{"formula": "(110) ZnIr₂S₄ surface", "sg": "Fd3̄m", "case": "outermost layer S, subsurface Ir, from the bulk band edges", "xc": "HSE", "E_vac − E_VBM [eV]": 6.49}
{"formula": "VIrGe", "sg": "F4̄3m", "xc": "HSE", "wavenumber of the lowest-lying optical phonon at the Brillouin zone centre (negative if imaginary) [1/cm]": 231.8}
{"formula": "YFeC2", "sg": "Cc", "xc": "r2SCAN + spin-orbit coupling", "magneto-crystalline anisotropy energy density K_MCA [MJ/m³]": 0.19, "E_MAE [meV per magnetic atom]": 0.057}
{"formula": "Y₃ZrNi₈", "sg": "R3m", "xc": "r²SCAN", "unscreened free-electron (Drude) plasma energy [eV]": 2.79, "lowest principal unscreened plasma frequency [eV]": 2.51, "lowest volume plasmon energy Ep [eV]": 11.04, "plasmonic figure of merit −ε′/ε″ at 633 nm": 0.50, "solar energy absorption of an opaque layer [%]": 36, "daylight transmittance of a 10 nm film [%]": 21}
{"formula": "Zr₂TeSe", "sg": "P4mm", "xc": "r²SCAN", "number of electrons in occupied 4d states per Zr atom": 3.2, "Zr 4d-band center vs. EF (occupied states) [eV]": -2.74, "number of electrons in occupied 5s states per Te atom": 1.7, "Te 5s-band center vs. EF (occupied states) [eV]": -12.44, "number of electrons in occupied 5p states per Te atom": 4.3, "Te 5p-band center vs. EF (occupied states) [eV]": -4.13}
{"formula": "TaNb₃In", "sg": "C2/m", "xc": "r²SCAN", "volume per atom [Å³/atom]": 18.7}
{"formula": "Te5S", "sg": "P1", "xc": "r2SCAN+D3(BJ)", "GH [GPa]": 11.38, "Hill Young's modulus EH [GPa]": 28.55, "Poisson's ratio (Voigt–Reuss–Hill average)": 0.254}
{"formula": "Pb₂CuNpO₈", "sg": "C2/m", "xc": "r²SCAN", "formation energy relative to the convex hull [meV atom⁻¹]": 63, "cohesion energy [eV per atom]": 4.62, "ρ_calc [g/cm³]": 8.55, "spin-orbit-corrected formation energy per atom [eV per atom]": -1.542}
{"formula": "YScAu₆", "sg": "Pmm2", "xc": "r²SCAN", "incompressibility [GPa]": 122}
{"formula": "Fe10GaAl5", "sg": "I422", "xc": "r²SCAN", "Ga atomic magnetic moment μ(Ga) [Bohr magnetons]": -0.07}
{"formula": "Zn₂MnPN₄", "sg": "I4̄2m", "xc": "r²SCAN", "shear modulus of elasticity [GPa]": 93.8, "E [GPa]": 241, "negative ratio of transverse to axial strain": 0.29, "ρ_calc [g/cm³]": 5.30, "bulk modulus [GPa]": 187, "AU": 0.47}
{"formula": "LaAu₃In₇", "sg": "R3̄c", "xc": "r²SCAN", "calculated energy band gap [eV]": 0.00}
{"formula": "Sn4Zn4Te3Se5", "sg": "Cmm2", "case": "Cmm2 order with 42% unlike pairs", "xc": "rev-vdW-DF2", "remark": "doubtful: a label or description may not fit the structure that was computed", "total energy with respect to the Cmm2 configuration with 58% unlike-atom pairs [meV atom⁻¹]": 0.300}
{"formula": "nitrogen(III) fluoride (NF₃)", "sg": "Fd3̄", "xc": "r2SCAN+rVV10", "ρ_calc [g/cm³]": 1.82, "E_hull (compound itself excluded from the hull) [meV atom⁻¹]": 20, "cohesion energy [eV per atom]": 2.42}
{"formula": "CoPt₂Zn", "sg": "Cmmm", "xc": "r²SCAN", "product of resistivity and electron mean free path along the least favourable axis [×10⁻¹⁶ Ω m²]": 22.7}
{"formula": "Ca₂Au₂ZnIn₃", "sg": "Cm", "xc": "r²SCAN", "Drude plasma energy ħΩ_p [eV]": 4.60, "r.m.s. Fermi speed [×10⁵ m/s]": 7.23, "ρ·λ [×10⁻¹⁶ Ω m²]": 18.2, "minimum unscreened plasma frequency [eV]": 4.22, "plasma frequency along the direction where it is highest [eV]": 4.98, "ρ0λ along the best axis [×10⁻¹⁶ Ω m²]": 15.7}